Computed values

Crystal; Symmetry; System; Functional; (−/+) charge transition level above the VBM [eV]; (−/+) charge transition level below the CBM [eV]
orthorhombic Ga4SnO7; Pmn21; point defect F_O, crystallographic site 4b, atomic coordinates (0.14, 0.18, 0.65); r2SCAN with HSE06 band edges; 2.59; 1.31